Ta2Cr3Si in #166
functional: r2SCAN meta-GGA
theoretical E_gap: 0.0 eV